HSE run on MgHgP2O7 (P-1, triclinic) finished: calculated Eg^dir = 4.24 eV, calculated band gap including spin-orbit coupling = 3.87 eV, calculated Eg^dir (with SOC) = 4.19 eV
r²SCAN run on V8Mn2Co (C2/m, monoclinic) finished: Js = 0.039 T, Fermi-level spin polarization = 18 %
r2SCAN+rVV10 with HSE06 band edges run on Nb4AlC3 (0001)/Ag2SiS3 (001) stack (remark: this method failed a lab check: a barrier's change between two metals on one substrate) finished: Schottky barrier to the conduction band = 0.74 eV, Schottky barrier to the valence band = 1.76 eV
r2SCAN with spin–orbit coupling run on MoFe2ZnN (P4/mmm, tetragonal) finished: orbital moment μL of Fe for spins parallel to the c axis = 0.071 Bohr magnetons, orbital moment μL of N for spins parallel to the a axis = 0.000 Bohr magnetons
HISS run on Ca2SnS4 (Pbam) finished: calculated VBM–CBM gap = 2.17 eV; vs observed: Ca2SnS4 (orthorhombic): band gap 2.32 eV
TM run on FePtPdNi5 (P4/mmm, tetragonal) finished: cell volume per atom = 11.8 Å³ per atom
r²SCAN run on SrAcOsO6 (P-31c) finished: magnetic ordering (Curie) temperature = 212 K, mean-field ordering temperature = 269 K, Curie–Weiss temperature = 269 K, magnon bandwidth W = 193 meV
r²SCAN run on In7P3As3Sb (Imm2) finished: formation enthalpy = -0.34 eV per atom
r2SCAN+rVV10 with HSE06 band edges run on AgIn5Se8 (P-42m, tetragonal), Se-on-In antisite, on the 4m position with fractional coordinates 0, 0.5, 0.25 finished: donor level (+/0) above Ev = 0.35 eV, donor level (+/0) below Ec = 0.83 eV, acceptor level (0/−) above Ev = 0.75 eV, acceptor level (0/−) below Ec = 0.43 eV
r²SCAN run on TlCoCrSe3 (P21/m, monoclinic) finished: electron effective mass = 2.40 m₀
HSE run on RbLi2YCl6 (R-3, rhombohedral), +1.8% shear, axes [0001] and [1-100] finished: lowest Γ-point phonon frequency excluding acoustic modes (imaginary reported as negative) = 43.48 1/cm
r²SCAN run on Cr4Al (I4/m, tetragonal), non-spin-polarized finished: cell volume per atom = 11.8 Å³ per atom
GGA-PBEsol run on Ca2Ag6AlGa3 (P-6m2, hexagonal) finished: lowest Γ-point phonon frequency excluding acoustic modes (imaginary reported as negative) = 47.14 1/cm
r²SCAN run on La4Ge3S12 (R3c) finished: electron effective mass = 3.00 m₀
r2SCAN with HSE06 band edges run on ScB12/c-BN (001) interface (remark: this method failed its lab check) finished: Schottky barrier to the conduction band = 3.32 eV, Schottky barrier to the valence band = 2.46 eV
SOGGA run on (001) TiNi4P2 surface (P42/mnm, tetragonal), film thickness 5.3 Å (remark: doubtful: it includes the strain energy of another functional's geometry) finished: surface energy γ = 2.40 J/m^2
r2SCAN+rVV10 run on Ba2InTaS6 (P21/c, monoclinic) finished: hull distance = 69 meV per atom, E_coh = 4.98 eV per atom, mass density = 5.24 g/cm3, formation enthalpy with spin-orbit coupling = -1.588 eV per atom
r2SCAN+rVV10 run on NaH4I (Immm, orthorhombic) finished: formation enthalpy = -0.45 eV per atom
r²SCAN run on GdRu2P2 (I4/mmm, tetragonal) finished: interband imaginary permittivity ε″ at 0.5 eV = 41, interband imaginary permittivity ε″ at 0.75 eV = 29, interband imaginary permittivity ε″ at 1 eV = 28, interband imaginary permittivity ε″ at 1.25 eV = 18, interband imaginary permittivity ε″ at 1.5 eV = 16, interband imaginary permittivity ε″ at 2 eV = 16
HSE run on melt-quenched amorphous Al50N50, Co substitutional on Al (remark: this method missed its lab check in oxides; a learned potential made the glass) finished: standard deviation over sites of the vertical charge transition level above the VBM, charge +1 to 0 = 0.93 eV, standard deviation over sites of the vertical charge transition level above the VBM, charge 0 to -1 = 0.35 eV, standard deviation over sites of the vertical charge transition level above the VBM, charge -1 to 0 = 0.22 eV, standard deviation over sites of the vertical charge transition level above the VBM, charge -2 to -1 = 0.39 eV
r²SCAN run on (102) Zn4SbTe2I surface (I-42m, tetragonal) finished: surface energy γ = 0.33 J/m^2
r2SCAN+rVV10 run on La2SnBi (Cmcm, orthorhombic) finished: EFG Vzz (Sn) = -19.6 ×10²¹ V/m², Sn quadrupolar asymmetry parameter ηQ = 0.08, EFG Vzz (Bi) = -5.83 ×10²¹ V/m², Bi quadrupolar asymmetry parameter ηQ = 0.20, Bi NQCC (absolute value) = 59.5 MHz, frequency of the uppermost Bi NQR line = 9.88 MHz
r2SCAN+rVV10 run on CsCuO (Cmcm, orthorhombic) finished: vibrational free energy at 50 K = 38 meV per atom, vibrational free energy at 100 K = 31 meV per atom, vibrational free energy at 200 K = 6 meV per atom, vibrational free energy at 298 K = -28 meV per atom, vibrational free energy at 600 K = -174 meV per atom, vibrational free energy at 1000 K = -425 meV per atom
r²SCAN run on Mg3Zn3GeSe8 (C2/m, monoclinic) finished: DOS near EF (about ±0.4 eV) = 0.228 states/eV per atom